Formula  Space group  System  Functional  Remark  Result
amorphous Zr$_{0.8}$Ti$_{0.2}$O$_{1.22}$N$_{0.52}$/GaN insulator-semiconductor interface  -  -  r2SCAN with hybrid band edges  a learned potential made the glass; this method failed a lab check: barrier for electrons  electron barrier 0.373 eV
cadmium manganese sulfide (CdMnS$_2$)  Cm  (100)-plane biaxial strain: +1%, cell clamped out of plane  MACE-MPA-0 (machine-learned potential)  -  energy relative to the unstrained cell 1.630 meV/atom; mean in-plane stress, positive in tension 1.058 GPa
hafnium silicide (HfSi)  P6$_3$/mmc  -  HSE06  -  density of states within about 0.2 eV of the Fermi level 0.120 states/eV per atom
Al$_3$Cu$_2$NiSc$_2$Zr  Amm2  -  HSE06  -  density of states within about 0.4 eV of the Fermi level 0.396 states/eV per atom
barium calcium phosphide (Ba$_2$CaP$_2$)  Ibam  -  diffusion Monte Carlo on cohesion (with LDA's fixed nodes)  -  cohesive energy by diffusion Monte Carlo 3.69 eV per atom
barium molybdenum oxide (BaMoO$_4$)  I4$_1$/a  under an applied pressure of 16 GPa  r2SCAN  -  elastic constant C33 133.0 GPa; elastic constant C44 30.11 GPa; Poisson's ratio (Hill average) 0.424; longitudinal speed of sound in a polycrystal 5.123 km/s; transverse speed of sound in a polycrystal 1.864 km/s; elastic Debye temperature 261.1 K
Hf3ZrGa2  Fmm2  -  r2SCAN  -  computed band gap with spin-orbit coupling 0.00 eV
ordered YSc$_{1.5}$Ga$_{0.5}$N$_3$  C2/m  -  N12  -  bulk modulus 188 GPa
GaZr4Se8  R-3m  -  r2SCAN+rVV10  metallic, and in good metals electrons carry most of the heat  bulk over shear modulus 1.04; longitudinal sound speed 3.50 km/s; transverse sound speed 2.27 km/s; mean sound speed 2.50 km/s; Debye temperature 252 K; minimum lattice thermal conductivity 0.52 W/(m K)
BaPbMgTeO6  F-43m  -  r2SCAN  -  formation energy -2.07 eV per atom
Ra2Ca2Bi2S  I4/mmm  -  HSE06  -  computed least direct gap 1.00 eV; computed band gap with spin-orbit coupling 0.39 eV; computed least direct gap with spin-orbit coupling 0.39 eV
rubidium iron fluoride (Rb$_2$FeF$_5$)  P4/mmm  -  r2SCAN+U shifted to the HSE06 gap  -  onset of direct absorption at 1 per μm 5.80 eV; computed onset above band gap 0.92 eV; onset of direct absorption at 10 per μm 6.42 eV; direct absorption at 589 nm 0.00 per μm; efficiency of an ideal solar cell 0.5 μm thick by direct absorption 0.0 %
corundum-type Mg$_4$Nb$_2$O$_9$  -  F dopant on an O site (F$_\text{O}$), 6f site at (0.29, 0, 0.25)  r2SCAN with HSE06 band edges  further charges may be stable  transition level above valence band (+1/0) 4.28 eV
Ca2MgFe(CO3)4  P-1  -  r2SCAN+U  -  mean Bader basin volume (Ca) 11.9 Å³; mean Bader basin volume (Mg) 4.7 Å³; mean Bader basin volume (Fe) 9.6 Å³; mean Bader basin volume (C) 3.0 Å³; mean Bader basin volume (O) 13.8 Å³
EuGeS$_4$Zn  Fddd  -  HSE06+D3  -  net magnetic moment 0.50 μB per atom
Na2CuH3  Cmce  Na on Cu's site, in equilibrium with the phases into which the crystal would decompose  r2SCAN with HSE06 band edges  -  formation energy with Fermi level at valence band top (charge +2) -0.03 eV; formation energy with Fermi level at valence band top (charge 0) 0.93 eV; formation energy with Fermi level at valence band top (charge -1) 4.50 eV; formation energy with Fermi level at valence band top (charge -2) 8.30 eV
PtSSe  C2/m  sheet, 4 layers  rVV10  -  cleavage energy 0.52 J/m²
silver rhodium fluoride (Ag$_3$RhF$_6$)  C2/m  -  r2SCAN  -  field gradient Vzz (Rh) -2.04 ×10²¹ V/m²; field gradient's asymmetry (Rh) 0.74
Li2CuFeO4  P2/m  -  r2SCAN+U  -  hole mass (along b) 0.96 m_e; hole mass (along a) 4.3 m_e
lithium iron phosphide (LiFe$_6$P$_4$)  P$\bar{6}$m2  double counting: fixed, kelvin: 600  PBEsol+DMFT at 600 K with a fixed double counting  -  magnetic ions' share of the states at the poorer edge of the gap by DMFT, taken as 0 if there is no gap or a wide band sets it 0.00 %
Ca$_2$FeO$_6$Sb  P2$_1$/m  -  r2SCAN+U  -  energy above hull 19 meV/atom; density 5.01 g/cm³; formation energy with spin-orbit coupling -2.449 eV/atom
Hf-Zr-Al compound HfZr$_5$Al$_3$  P6$_3$/mcm  -  r2SCAN  -  electrons per atom (filled shells, Hf 5d) 3.0; band centre from the Fermi level (filled shells, Hf 5d) -1.46 eV; electrons per atom (filled shells, Zr 4d) 3.1; band centre from the Fermi level (filled shells, Zr 4d) -1.43 eV; electrons per atom (filled shells, Al 3p) 2.4; band centre from the Fermi level (filled shells, Al 3p) -2.03 eV
antiperovskite Mn$_3$NZn  -  -  r2SCAN  -  energy of the cheapest swap of two unlike atoms 1.53 eV
Fe5RhIr2  I4/mmm  -  r2SCAN  -  reflectance (450 nm) 54 %; reflectance (550 nm) 53 %; reflectance (633 nm) 52 %; reflectance (650 nm) 52 %